compound; symmetry; system; method; remark; result
monoclinic Bi2O2(SO4); C2/c; holes; HSE06 + SOC; -; "Seebeck coefficient at 900 K (doping 1e+18 per cm³) 740 μV/K; Seebeck coefficient at 900 K (doping 1e+19 per cm³) 541 μV/K; Seebeck coefficient at 900 K (doping 1e+20 per cm³) 344 μV/K; Seebeck coefficient at 900 K (doping 1e+21 per cm³) 156 μV/K"
tetragonal Hg2GeSiP4; I-4; neutral silicon vacancy defect, Si-rich chemical potentials; r2SCAN; ends as P on Si's site beside a vacancy of P; change of net moment 0.0 μB
hexagonal Nb5Si3B; P63/mcm; -; r2SCAN; -; highest phonon energy 75 meV
orthorhombic NbW3; Immm; -; r2SCAN; -; "states at Fermi level with spin-orbit coupling 0.38 per eV per atom; cohesive energy with spin-orbit coupling 7.33 eV/atom"
Cs2OsCl5Br; I4mm; I substituting for Br, 1 in 4; PBEsol; -; substitution energy 0.48 eV
tetragonal Hf2RuPd; P4/mmm; -; PBEsol; -; energy of formation -0.67 eV per atom
tetragonal BaMn2Sb2; I4/mmm; -; r²SCAN+rVV10; -; net moment 0.00 μB per atom
pyrochlore AgSbO3; -; -; r2SCAN; -; mean electron mass 0.26 electron masses
rhombohedral LaPdPtIn; R3m; -; r2SCAN; -; "colour CIELAB (L*) 73; colour CIELAB (a*) 0.00; colour CIELAB (b*) 4; colour CIELAB (C*) 4"
tetragonal BaAu4SnSb2; P4/mmm; -; r²SCAN+rVV10; -; "absorption of a small sphere in water (400 to 700 nm) 15 μm²/μm³; absorption of a small sphere in water (700 to 1350 nm) 5.2 μm²/μm³"
tetragonal BaFeRhP2; I-4m2; +1% uniaxial strain parallel to [001]; PBEsol; -; lowest optical phonon at the zone centre (negative if imaginary) 87.53 cm⁻¹
monoclinic Ba6As2PN; P21/c; -; r²SCAN+rVV10; -; "energy above hull 54 meV/atom; cohesive energy 3.92 eV/atom; density 4.84 g/cm³"
tetragonal BaAgTe2; P4/nmm; -; r²SCAN+rVV10; -; "unscreened plasma energy of free electrons 4.32 eV; least unscreened plasma energy over polarisations 0.06 eV; lowest plasmon 1.82 eV; interband onset 1.24 eV; width of clear window above plasmon 0.21 eV; sunlight absorbed by an opaque piece 56 %"
ThMn2Si2; I4/mmm; -; r²SCAN+DMFT at 600 K with a fixed double counting, paramagnetic, from the conductivity under 0.5 eV; -; plasma energy of the conductivity under 0.5 eV by DMFT 3.16 eV
rhombohedral Ti2IrN; R-3m; -; r2SCAN; -; "nearest neighbours (Ti–N) 2.07 Å; nearest neighbours (Ti–Ir) 2.72 Å"
ZrRuCo4; F-43m; -2% biaxial strain in the (001) plane; PBEsol; -; "density 9.703 g/cm³; mean distance to the nearest neighbour 2.441 Å; shortest distance from Co to its first shell of neighbours 2.299 Å; longest distance from Co to its first shell of neighbours 2.367 Å; strain normal to the (001) plane 2.133 %"
LiZnGaF6; P42nm; -; r²SCAN + SOC; -; "valence spin splitting 0.00 meV; conduction spin splitting 0.00 meV"
trigonal Fr2MgZnI6; P-3m1; -; PBEsol; -; "lowest optical phonon at the zone centre (negative if imaginary) 22.82 cm⁻¹; mean electronic relative permittivity 4.206; long-wavelength refractive index (mean over directions) 2.051; birefringence (extraordinary less ordinary index) 0.025"
cubic PrN(100)/scheelite-type CaZnF4(001) interface; -; -; r²SCAN+rVV10; -; "work of separation 1.31 J/m²; shortest distance across 2.07 Å; interface dipole -1.61 eV"
Ba2Cu(AsO4)2; P-1; -; r2SCAN; -; "elastic constant (C24) 7.6 GPa; elastic constant (C25) -4.7 GPa; elastic constant (C26) -9.5 GPa; elastic constant (C34) 18.8 GPa; elastic constant (C35) -3.4 GPa; elastic constant (C36) 1.3 GPa"
amorphous Zr46Sc22Hf18Al14 oxide; -; -; r²SCAN+rVV10; a learned potential made the glass; "harmonic heat capacity (500 K) 0.532 J/(g K); harmonic heat capacity (600 K) 0.551 J/(g K)"
rhombohedral Bi6MoO12; R-3; electrons as charge carriers; r²SCAN + SOC; -; "Seebeck coefficient at 900 K (doping 1e+18 per cm³) -756 μV/K; Seebeck coefficient at 900 K (doping 1e+19 per cm³) -557 μV/K; Seebeck coefficient at 900 K (doping 1e+20 per cm³) -361 μV/K; Seebeck coefficient at 900 K (doping 1e+21 per cm³) -172 μV/K"
triclinic Gd2Ge2O7; P1; -; r2SCAN; -; theoretical band gap 4.37 eV
tetragonal InAl2P2As; I-4m2; under biaxial strain of -4.5% in the (110) plane; SG4; -; volume 21.6 Å³ per atom
rhombohedral CsScSe2; R3m; -; PBEsol; doubtful; hole mass (harmonic mean over directions) 0.424 m_e
monoclinic Cs2LaAcO4; P2/m; -; r2SCAN; -; "electron mass (at 15° from a) 0.44 m_e; electron mass (along b) 0.61 m_e; electron mass (at 15° from the normal to the ab plane) 0.73 m_e"
rhombohedral CaGa2O(BO3)2; R32; -; r2SCAN; -; "energy above hull 47 meV/atom; cohesive energy 5.87 eV/atom; density 3.15 g/cm³"
Mg6GeO8; Fm-3m; at 600 K; r2SCAN; -; "frequency below which heat is carried (50%) 110 cm-1; frequency below which heat is carried (90%) 383 cm-1"
SrAgBr2Cl; P21/m; -; r²SCAN+rVV10; -; "electron density of states mass 0.37 m_e; effective density of conduction states at 300 K 5.7e+18 per cm³; distance to the next conduction band 1.36 eV; hole mass 2.1 m_e; hole density of states mass 4.0 m_e; effective density of valence states at 300 K 2e+20 per cm³"
monoclinic La3Mg2Ni4; C2/m; -; r2SCAN; -; "nearest neighbours (Ni–Ni) 2.48 Å; nearest neighbours (Mg–Ni) 2.58 Å; nearest neighbours (La–Ni) 2.92 Å"
chalcopyrite AgAlSe2; I-42d; +1% uniaxial strain along [001]; r2SCAN; -; "energy relative to the unstrained cell 0.220 meV/atom; uniaxial stress, positive in tension 0.288 GPa"
AgBF5; P4/n; O substituting for F (2-fold site), 5% O; r2SCAN; -; "lattice constant a 6.637 Å; lattice constant c 3.991 Å; mean distance from the doped site to its 2 nearest neighbours 1.919 Å; change in volume per atom -0.650 %"